First-principles data

Ag$_3$Ca$_3$Sb$_2$P (P$\bar{6}$2m, hexagonal)
functional: DFT-HSE06
calculated bandgap: 0.00 eV

Mg$_2$SrBaF$_8$ (I$\bar{4}$, tetragonal)
functional: DFT-r2SCAN
position of the strongest Raman peak: 450 1/cm
Raman peak area percent (strongest line): 16
Raman scattering efficiency of the most intense mode: 2.9 ×10⁻⁹ per cm per sr
sum of the scattering efficiencies of all Raman lines: 18 ×10⁻⁹ per cm per sr
average ion-clamped dielectric constant: 2.08

Hf$_2$N$_2$BrI (Pmm2, orthorhombic)
functional: r2SCAN+D3(BJ)
lowest ω$_{opt}$(Γ) (< 0 if imaginary): 46.40 1/cm

CsRb2PuBr5 (Immm)
functional: r2SCAN+rVV10
magnetization M: 0.67 μB per atom

Np$_3$ScCs$_4$S$_8$ (R$\bar{3}$m, rhombohedral)
functional: r2SCAN+rVV10
m$_e$*: 0.45 m_e

Cd$_2$CuAgF$_8$ (P$\bar{1}$, triclinic)
functional: r2SCAN+U
formation enthalpy: -2.04 eV atom⁻¹

tantalum ditelluride (20$\bar{1}$) [C2/m] deposited on indium monoselenide (0001) [P$\bar{6}$m2]
functional: r2SCAN+rVV10 with HSE06 band edges
remark: this method failed a lab check: a barrier's change between two metals on one substrate
Φ$_{Bn}$: 0.39 eV
Φ$_{Bp}$: 0.71 eV

GeSi$_2$ (P$\bar{3}$m1, trigonal), (0001) in-plane biaxial strain of +0.5%
functional: DFT-HSE06
calculated bandgap: 1.09 eV

NbZrC$_2$ (R$\bar{3}$m, rhombohedral)
functional: DFT-r2SCAN
spread of the SC gap Δ(k) over the FS (r2SCAN, incl. any SOC correction): 32 %
clean-limit London penetration depth (r2SCAN, with any spin-orbit correction): 44 nm
r2SCAN superconducting coherence length in the clean limit, including any spin-orbit correction: 88 nm
λ⟨ω²⟩ (r2SCAN, with any SOC correction): 1287 meV²
ω$_{log}$: 32.3 meV

MoW$_3$S$_5$Te$_3$ (P3m1, trigonal), neutral Mo antisite on the W site (MoW) (site 2 of 3), 36 atoms/cell
functional: rVV10
average nearest-neighbor outward relaxation at the defect site: 0.006 Å
maximum host-atom displacement: 0.012 Å

MoWTa$_2$ (P4/mmm, tetragonal)
functional: DFT-HSE06
remark: doubtful: it includes the strain energy of another functional's geometry
formation enthalpy: -0.15 eV atom⁻¹

Al$_5$AgCu$_4$ (P4/mmm, tetragonal)
functional: DFT-r2SCAN
DOS within ~0.2 eV of E$_F$: 0.302 states/eV per atom